Computed values

Formula & Space group & System & Functional & Remark & Result \\
\hline
Mg$_2$In & P$\bar{6}$2m & spin-orbit: if heavy & DFT-r2SCAN & - & line resistivity at 8 nm linewidth and 300 K (square cross-section, r2SCAN with any spin-orbit coupling correction) 16.3 μΩ cm \\
bcc Nb(110)/cubic LaP(100) interface & - & - & r2SCAN+rVV10 & this method failed a lab check: work of separation & W$_{sep}$ 2.34 J/m^2 \\
Ca2GaSbO6 & P21/c & - & DFT-r2SCAN & - & average on-site harmonic force constant for calcium 134 N/m; average on-site harmonic force constant for gallium 242 N/m; average on-site harmonic force constant for antimony 607 N/m; average on-site harmonic force constant for oxygen 204 N/m \\
Ti11O18 & P1 & - & r2SCAN+U & - & elastic stiffness C45 1.2 GPa; elastic stiffness C46 -1.2 GPa; elastic stiffness C56 -2.2 GPa \\
Ba$_3$Sn$_2$O$_7$ & Cmmm & +2% biaxial strain in the (001) plane, other dimensions held & DD-RSH-CAM & - & calculated energy band gap 4.60 eV \\
Rb$_3$Y$_3$NbS$_8$ & R$\bar{3}$m & - & r2SCAN+rVV10 & - & magnetic moment per atom 0.00 Bohr magnetons per atom \\
MgGa$_2$SiAs$_4$ & I$\bar{4}$2m & substitutional zinc impurity at the gallium site & r2SCAN with HSE06 band edges & - & E(0/-) - E$_{VBM}$ 0.04 eV; E$_{CBM}$ - E(0/-) 1.51 eV \\
YAuGeS$_3$ & Pnma & at 300 K & DFT-r2SCAN & - & a-axis phonon thermal conductivity κ$_{ph}$ 0.67 W/m-K; phonon thermal conductivity along b 0.84 W/m-K; lattice thermal conductivity along [001] 0.45 W/m-K \\
MoRh & P4/mmm & - & DFT-r2SCAN & - & molybdenum 4d density of states at the Fermi energy per eV per molybdenum atom 0.55; rhodium 4d density of states at the Fermi energy per eV per rhodium atom 0.33 \\
C20H14F4O4 & P-1 & - & r2SCAN+rVV10 & - & m*$_{DOS}$ (electrons) 14 m0; effective conduction band density of states (300 K) 1.3e+21 per cm³; spacing of the two lowest CBs 1.90 eV; valence-band hole effective mass 5.0 m0; DOS effective mass m*$_{DOS}$ (holes) 4.8 m0; 300 K effective density of valence-band states N$_V$ 2.7e+20 per cm³ \\
HgIn$_2$HfBr$_6$ & P1 & - & r2SCAN+rVV10 & - & bromine 4p occupation number per atom 5.3; DOS-weighted average of E − E$_{VBM}$ over occupied Br 4p states -3.11 eV \\
Na$_2$Fe(CO$_3$)(PO$_4$) & P2$_1$/m & - & r2SCAN+U shifted to the HSE06 gap & - & threshold energy for direct absorption of 1 per micrometer 4.00 eV; calculated optical absorption onset relative to E$_g$ 0.43 eV; threshold energy for direct absorption of 10 per micrometer 4.72 eV; direct optical absorption coefficient α at λ = 589 nm 0.00 per μm; maximum theoretical PV efficiency for a 0.5-micrometer-thick absorber (direct absorption only) 0.2 % \\
Li$_2$TlMnCl$_8$ & P$\bar{1}$ & - & r2SCAN+U & - & V$_{zz}$(Li) 0.043 ×10²¹ V/m²; asymmetry parameter of the electric field gradient at Li 0.69; Li quadrupolar coupling constant C$_Q$ (absolute value) 0.042 MHz; highest nuclear quadrupole resonance frequency of lithium 0.022 MHz; V$_{zz}$(Tl) 22.2 ×10²¹ V/m²; asymmetry parameter of the electric field gradient at Tl 0.76 \\
ordered Sc$_{0.25}$Ga$_{0.75}$N & Cm & substitutional oxygen impurity at the nitrogen site, site 2a at 0.56 0 0.24, in the growth that favours it most & r2SCAN with HSE06 band edges & further charges may be stable & formation energy at the VBM for charge state +1 -2.09 eV; formation energy at the VBM for charge state 0 1.27 eV; formation energy at the VBM for charge state -1 5.17 eV \\
La6As2P3S & C2/m & - & r2SCAN+rVV10 & - & elastic stiffness C11 171 GPa; elastic stiffness C12 29.2 GPa; elastic stiffness C13 33.3 GPa; elastic stiffness C22 137 GPa; elastic stiffness C23 67.2 GPa; elastic stiffness C33 131 GPa \\
Cs$_2$U(PO$_4$)$_2$ & P$\bar{3}$m1 & - & DFT-HSE06 & - & largest magnitude of the magnetisation integrated over one U-centred atomic sphere 1.69 μB \\